Within GGA-PBEsol, the (110) face of orthorhombic Co1 Ni1 Pd2 (Pmm2) (6.4-Å-thick slab) is found to have a workfunction of 5.17 eV.